Task: estimate the r²SCAN result for BaAg₉In₂ in R3̄m, #166.
Answer: nearest neighbours (Ag–Ag) 2.74 Å, nearest neighbours (Ag–In) 3.21 Å and nearest neighbours (Ba–Ag) 3.29 Å

Task: estimate the HSE06 result for hexavanadium tridecaoxide (V₆O₁₃) in Fmmm, #69.
Answer: sizes of the largest moments within atomic spheres (V) 0.82 μB and sizes of the largest moments within atomic spheres (O) 0.23 μB